First-principles data

| Compound | Space group | Case | Method | Remark | Result |
|---|---|---|---|---|---|
| AgSnO(PO₄) | C2/c, no. 15 | O self-interstitial | r2SCAN with HSE06 band edges | further charges may be stable | E_ZPL (hole capture, initial charge -2) 2.16 eV; Franck–Condon shift for hole capture at charge -2 0.91 eV; average phonon energy for hole capture in charge state -2 25 meV; lower bound to the Huang-Rhys S factor for hole capture at a centre in charge state -2 36.3; classical hole capture barrier (q = -2) 0.43 eV; emission peak energy for radiative hole capture in charge state -2 1.25 eV |
| BaSnSi3O9 | P-6c2 | Si vacancy | r2SCAN with HSE06 band edges | - | E_ZPL (hole capture, initial charge -2) 3.09 eV; Franck–Condon shift for hole capture at charge -2 1.39 eV; average phonon energy for hole capture in charge state -2 38 meV; lower bound to the Huang-Rhys S factor for hole capture at a centre in charge state -2 36.4; classical hole capture barrier (q = -2) 0.51 eV; emission peak energy for radiative hole capture in charge state -2 1.69 eV |
| Ba₃Lu₄O₉ | R3, no. 146 | substitutional Zr on the Lu site, site 3a at 0 0 0.3 | HSE06 | further charges may be stable | E_ZPL (hole capture, initial charge 0) 4.52 eV; Franck–Condon shift for hole capture at charge 0 0.73 eV; average phonon energy for hole capture in charge state 0 44 meV; lower bound to the Huang-Rhys S factor for hole capture at a centre in charge state 0 16.8; classical hole capture barrier (q = 0) 4.89 eV; emission peak energy for radiative hole capture in charge state 0 3.79 eV |
| InGa3O6 | P-1 | Mg on Ga's site, site 2i at 0.42 0.69 0.82 | r2SCAN with HSE06 band edges | - | 0–0 transition energy for electron capture starting from charge state 0 2.47 eV; relaxation energy E_rel (electron capture, initial charge 0) 1.04 eV; average phonon energy for electron capture in charge state 0 53 meV; S (Huang–Rhys, lower bound) for e⁻ capture at q = 0 19.5; classical barrier for nonradiative electron capture in the 0 charge state 0.49 eV; PL band maximum ħω_max for radiative capture of a CBM electron in charge state 0 1.43 eV |
| ordered AlSb₀.₅As₀.₅ | P-4m2, no. 115 | substitutional O on the Sb site | HSE06 | - | 0–0 transition energy for electron capture starting from charge state 0 1.03 eV |
| Al4SiO8 | C2/m | interstitial O | r2SCAN with HSE06 band edges | - | 0–0 transition energy for electron capture starting from charge state 0 4.01 eV |
| Na₄AgF₅ | Immm, no. 71 | Ag vacancy | r2SCAN with HSE06 band edges | further charges may be stable; Its formation energy is below zero at every Fermi level, so either the crystal takes up this defect in bulk, or a competing phase that would limit it isn't listed | 0–0 transition energy for electron capture starting from charge state 0 1.72 eV; relaxation energy E_rel (electron capture, initial charge 0) 1.68 eV; average phonon energy for electron capture in charge state 0 46 meV; S (Huang–Rhys, lower bound) for e⁻ capture at q = 0 36.7; classical barrier for nonradiative electron capture in the 0 charge state 0.00 eV |
| kyanite (Al₂SiO₅) | - | substitutional vanadium on the Al site, site 2i at 0.45 0.7 0.7 | HSE06 | - | E_ZPL (hole capture, initial charge -1) 4.90 eV; Franck–Condon shift for hole capture at charge -1 1.10 eV; average phonon energy for hole capture in charge state -1 97 meV; lower bound to the Huang-Rhys S factor for hole capture at a centre in charge state -1 11.3; classical hole capture barrier (q = -1) 3.28 eV; emission peak energy for radiative hole capture in charge state -1 3.80 eV |
| 2H-WSe2 | P63/mmc | C on Se's site | HSE06 | further charges may be stable | E_ZPL (hole capture, initial charge -1) 0.88 eV; Franck–Condon shift for hole capture at charge -1 0.06 eV; emission peak energy for radiative hole capture in charge state -1 0.83 eV; emission linewidth at 300 K for hole capture by the -1 charge state 0.13 eV |
| Mg₂AsN₃ | Cmc2₁, no. 36 | As-on-N antisite defect, site 8b at 0.15 0.19 0.41 | r2SCAN with HSE06 band edges | further charges may be stable | 0–0 transition energy for electron capture starting from charge state +1 2.97 eV; relaxation energy E_rel (electron capture, initial charge +1) 0.54 eV; average phonon energy for electron capture in charge state +1 62 meV; S (Huang–Rhys, lower bound) for e⁻ capture at q = +1 8.7; classical barrier for nonradiative electron capture in the +1 charge state 2.72 eV; PL band maximum ħω_max for radiative capture of a CBM electron in charge state +1 2.43 eV |
| tetragonal scheelite BVO | I4₁/a, no. 88 | substitutional N on the O site | r2SCAN with HSE06 band edges | - | 0–0 transition energy for electron capture starting from charge state 0 2.20 eV; relaxation energy E_rel (electron capture, initial charge 0) 0.94 eV; average phonon energy for electron capture in charge state 0 62 meV; S (Huang–Rhys, lower bound) for e⁻ capture at q = 0 15.2; classical barrier for nonradiative electron capture in the 0 charge state 0.43 eV; PL band maximum ħω_max for radiative capture of a CBM electron in charge state 0 1.26 eV |
| MgSnSb2 | I-42d | Sb vacancy | r2SCAN+rVV10 with HSE06 band edges | - | 0–0 transition energy for electron capture starting from charge state 0 0.67 eV; relaxation energy E_rel (electron capture, initial charge 0) 0.16 eV; average phonon energy for electron capture in charge state 0 13 meV; classical barrier for nonradiative electron capture in the 0 charge state 0.40 eV; PL band maximum ħω_max for radiative capture of a CBM electron in charge state 0 0.51 eV; photoluminescence linewidth at 300 K for recombination of a conduction-band electron with the defect in charge state 0 0.22 eV |
| brannerite-type zinc metavanadate | - | substitutional Cl on the O site, site 4i at 0.35 0 0.89 | HSE06 | - | E_ZPL (hole capture, initial charge 0) 2.11 eV; Franck–Condon shift for hole capture at charge 0 0.84 eV; average phonon energy for hole capture in charge state 0 87 meV; lower bound to the Huang-Rhys S factor for hole capture at a centre in charge state 0 9.7; classical hole capture barrier (q = 0) 0.47 eV; emission peak energy for radiative hole capture in charge state 0 1.27 eV |
| h-boron nitride | - | substitutional Cd on the B site | DD-RSH-CAM | - | 0–0 transition energy for electron capture starting from charge state 0 3.59 eV; relaxation energy E_rel (electron capture, initial charge 0) 0.65 eV; average phonon energy for electron capture in charge state 0 135 meV; classical barrier for nonradiative electron capture in the 0 charge state 3.32 eV; PL band maximum ħω_max for radiative capture of a CBM electron in charge state 0 2.94 eV; photoluminescence linewidth at 300 K for recombination of a conduction-band electron with the defect in charge state 0 0.70 eV |
| tricalcium tungstate (Ca₃WO₆) | R-3, no. 148 | substitutional N on the O site, site 18f at 0.03 0.18 0.9 | r2SCAN with HSE06 band edges | - | 0–0 transition energy for electron capture starting from charge state 0 2.94 eV; relaxation energy E_rel (electron capture, initial charge 0) 1.38 eV; average phonon energy for electron capture in charge state 0 57 meV; S (Huang–Rhys, lower bound) for e⁻ capture at q = 0 24.0; classical barrier for nonradiative electron capture in the 0 charge state 0.44 eV; PL band maximum ħω_max for radiative capture of a CBM electron in charge state 0 1.56 eV |
| AgCuAl₂Te₄ | I-4, no. 82 | substitutional Mn on the Cu site | r2SCAN+rVV10 with HSE06 band edges | - | E_ZPL (hole capture, initial charge 0) 1.76 eV; Franck–Condon shift for hole capture at charge 0 0.13 eV; average phonon energy for hole capture in charge state 0 24 meV; emission peak energy for radiative hole capture in charge state 0 1.62 eV |
| AgZnAlF₆ | P-31c, no. 163 | Zn-on-Ag antisite defect | r2SCAN with HSE06 band edges | - | E_ZPL (hole capture, initial charge 0) 3.64 eV; average phonon energy for hole capture in charge state 0 42 meV |
| Ga5P3Se3 | Pmm2 | N on Se's site, site 2h at 0.5 0.34 0.73 | r2SCAN with HSE06 band edges | further charges may be stable | 0–0 transition energy for electron capture starting from charge state 0 1.10 eV; relaxation energy E_rel (electron capture, initial charge 0) 0.45 eV; average phonon energy for electron capture in charge state 0 21 meV; S (Huang–Rhys, lower bound) for e⁻ capture at q = 0 21.3; classical barrier for nonradiative electron capture in the 0 charge state 0.23 eV; PL band maximum ħω_max for radiative capture of a CBM electron in charge state 0 0.65 eV |
| MgBeO₂ | Pna2₁, no. 33 | substitutional Li on the Be site | r2SCAN with HSE06 band edges | further charges may be stable | 0–0 transition energy for electron capture starting from charge state 0 4.50 eV; relaxation energy E_rel (electron capture, initial charge 0) 1.34 eV; average phonon energy for electron capture in charge state 0 84 meV; S (Huang–Rhys, lower bound) for e⁻ capture at q = 0 16.0; classical barrier for nonradiative electron capture in the 0 charge state 1.85 eV; PL band maximum ħω_max for radiative capture of a CBM electron in charge state 0 3.15 eV |
| Bi₆SeO₁₂ | R-3, no. 148 | substitutional N on the O site, site 18f at 0.04 0.16 0.89 | r2SCAN with HSE06 band edges | - | E_ZPL (hole capture, initial charge -1) 1.68 eV; Franck–Condon shift for hole capture at charge -1 0.88 eV; average phonon energy for hole capture in charge state -1 61 meV; lower bound to the Huang-Rhys S factor for hole capture at a centre in charge state -1 14.6; emission peak energy for radiative hole capture in charge state -1 0.80 eV |
| MgHf₂O₅ | Cmcm, no. 63 | O vacancy, site 8f at 0 0.05 0.11 | r2SCAN with HSE06 band edges | further charges may be stable | E_ZPL (hole capture, initial charge +1) 3.57 eV; Franck–Condon shift for hole capture at charge +1 1.37 eV; average phonon energy for hole capture in charge state +1 48 meV; lower bound to the Huang-Rhys S factor for hole capture at a centre in charge state +1 28.4; classical hole capture barrier (q = +1) 0.88 eV; emission peak energy for radiative hole capture in charge state +1 2.19 eV |
| ordered CaZr₀.₅Ti₀.₅SiO₅ | P-1, no. 2 | substitutional N on the O site, site 2i at 0.39 0.24 0.57 | r2SCAN with HSE06 band edges | - | 0–0 transition energy for electron capture starting from charge state 0 2.96 eV; relaxation energy E_rel (electron capture, initial charge 0) 1.55 eV; average phonon energy for electron capture in charge state 0 64 meV; S (Huang–Rhys, lower bound) for e⁻ capture at q = 0 24.4; classical barrier for nonradiative electron capture in the 0 charge state 0.32 eV; PL band maximum ħω_max for radiative capture of a CBM electron in charge state 0 1.41 eV |
| ordered Ga₀.₂₅Al₀.₇₅P | P-43m, no. 215 | P-on-Al antisite defect | r2SCAN with HSE06 band edges | - | E_ZPL (hole capture, initial charge +1) 1.26 eV; Franck–Condon shift for hole capture at charge +1 0.24 eV; average phonon energy for hole capture in charge state +1 41 meV; lower bound to the Huang-Rhys S factor for hole capture at a centre in charge state +1 5.8; classical hole capture barrier (q = +1) 1.10 eV; emission peak energy for radiative hole capture in charge state +1 1.02 eV |
| β-germanium diselenide | - | substitutional Sb on the Ge site, site 4e at 0.16 0.5 0.3 | r2SCAN+rVV10 with HSE06 band edges | - | 0–0 transition energy for electron capture starting from charge state +1 1.42 eV; relaxation energy E_rel (electron capture, initial charge +1) 0.48 eV; average phonon energy for electron capture in charge state +1 21 meV; S (Huang–Rhys, lower bound) for e⁻ capture at q = +1 22.7; classical barrier for nonradiative electron capture in the +1 charge state 0.46 eV; PL band maximum ħω_max for radiative capture of a CBM electron in charge state +1 0.94 eV |